Task: estimate the GLLB-SC result for orthorhombic K2MgSn (Cmcm).
Answer: computed minimum direct gap minus fundamental gap from GLLB-SC 0.25 eV

Q: What does r2SCAN+rVV10 give for TlSe-type thallium indium telluride (remark: doubtful: it includes the strain energy of another functional's geometry)?
A: The formation enthalpy is -0.47 eV per atom.